crystal  space group  method  remark  result
LaBi2O4I  P4/mmm  DFT (r2SCAN)  -  volume of the unit cell 157.3 Å³; number of formula units Z 1
Sc4SbTe3  I4/mmm  DFT (PBEsol)  -  cell volume V 391.2 Å³; number of formula units Z 2
Ta2NbN3  R32  DFT (r2SCAN)  -  unit cell volume (hexagonal axes) 194.4 Å³; number of atoms in the cell 18
MgAg  R-3m  EAM (force field)  doubtful: it relaxed to a cell whose proportions differ from the given one's by over 8%  unit cell volume (hexagonal axes) 116.8 Å³; number of atoms in the cell 6
CaF2-type CoSi2  -  MS-B86bl  -  conventional cell volume 151.0 Å³; number of formula units Z 4; volume per atom 12.58 Å³
BaAu2In  R-3m  HSEsol+SOC  -  volume of the unit cell (hexagonal axes, 12 atoms) 324.5 Å³
YIr2Sn  I4/mmm  DFT (PBEsol)  -  volume of the conventional unit cell (8 atoms) 142.4 Å³
C4F4S3  P-1  rVV10  -  unit cell volume 344.1 Å³; number of atoms in the cell 22
Tl4Si2Te5Se  P-1  r2SCAN+rVV10  -  cell volume V (24 atoms) 763.2 Å³
K2Ce(PO4)2  I41/amd  rev-vdW-DF2  -  volume of the unit cell 840.3 Å³; number of formula units Z 4; volume per atom 16.16 Å³
Pb2Ti3O8  C2/m  r2SCAN+rVV10  -  unit cell volume (Z = 2) 354.0 Å³
AgBiS2  R-3m  PBE+D3  -  cell volume (hexagonal axes) 263.6 Å³; number of formula units Z 3
TiZrS2Se2  P3m1  rev-vdW-DF2  -  cell volume 133.7 Å³; number of formula units Z 1
ScSiO  R-3m  MS1  -  volume of the unit cell (hexagonal axes, Z = 6) 268.7 Å³
Y2RhIr  Fm-3m  DFT (PBEsol)  -  unit-cell volume 309.8 Å³; number of formula units Z 4; volume per atom 19.36 Å³
SrLa2Pt  R-3m  DFT (r2SCAN)  -  unit cell volume (hexagonal axes, 12 atoms) 492.0 Å³; volume per atom 41.00 Å³
VMoS3Se  P3m1  rVV10  -  unit cell volume (Z = 2) 226.4 Å³; volume per atom 18.87 Å³
Mg2MnO3  P2/c  hybrid DFT (HSE06)  -  unit cell volume 235.4 Å³; number of formula units Z 4
MoAl2  Cmcm  LAK  -  unit cell volume 184.0 Å³; number of formula units Z 4
Ta3Co3GaSiAs  C2221  DFT (r2SCAN)  -  unit-cell volume (Z = 4) 538.2 Å³
YZrSb  P4/nmm  DFT (PBEsol)  -  unit cell volume (Z = 2) 147.5 Å³
Bi2Cu2O5  C2/m  r2SCAN+rVV10  -  conventional cell volume (Z = 2) 237.8 Å³
Cs2NiP2  Cmcm  DFT (r2SCAN)  -  unit cell volume 602.4 Å³; number of formula units Z 4
Be2Zn2Se3Te  Pmm2  r2SCAN+D3(BJ)  -  cell volume V 166.6 Å³; number of formula units Z 1